DFT results

At the r²SCAN level, tetragonal LaIr2Ge2 [P4/nmm, tetragonal] (remark: metallic, and in good metals electrons carry most of the heat) shows a Wiedemann–Franz estimate of κ_e at T = 300 K of 15 W/(m K), a ratio of bulk to shear moduli (K/G) of 2.83, a longitudinal sound velocity of 4.48 km s⁻¹, a transverse elastic wave velocity v_t of 2.19 km s⁻¹, a Debye sound velocity v_D of 2.47 km s⁻¹, a Debye temperature θ_D of 276 K and a minimum lattice thermal conductivity κ_min of 0.70 W/(m K). According to r²SCAN, tetragonal ScZrRu2 [P4/mmm, tetragonal] (remark: metallic, and in good metals electrons carry most of the heat) has a Wiedemann–Franz estimate of κ_e at T = 300 K of 200 W/(m K), a ratio of bulk to shear moduli (K/G) of 2.09, a longitudinal sound velocity of 5.83 km s⁻¹, a transverse elastic wave velocity v_t of 3.15 km s⁻¹, a Debye sound velocity v_D of 3.51 km s⁻¹, a Debye temperature θ_D of 408 K and a minimum lattice thermal conductivity κ_min of 1.0 W/(m K). At the r²SCAN level, hexagonal Zr3Rh2PtZn3 [P-62m, hexagonal] (remark: metallic, and in good metals electrons carry most of the heat) shows an electronic thermal conductivity at 300 K from the Wiedemann–Franz law (PBEsol) of 9.7 W/(m K), a ratio of bulk to shear moduli (K/G) of 3.67, a longitudinal sound velocity of 4.73 km s⁻¹, a transverse elastic wave velocity v_t of 2.11 km s⁻¹, a Debye sound velocity v_D of 2.38 km s⁻¹, a Debye temperature θ_D of 276 K and a minimum lattice thermal conductivity κ_min of 0.75 W/(m K). According to r²SCAN, rhombohedral Sc2PSe [R-3m, rhombohedral] (remark: metallic, and in good metals electrons carry most of the heat) has a Wiedemann–Franz estimate of κ_e at T = 300 K of 41 W/(m K), a ratio of bulk to shear moduli (K/G) of 1.45, a longitudinal sound velocity of 6.52 km s⁻¹, a transverse elastic wave velocity v_t of 3.91 km s⁻¹, a Debye sound velocity v_D of 4.33 km s⁻¹, a Debye temperature θ_D of 478 K and a minimum lattice thermal conductivity κ_min of 1.1 W/(m K).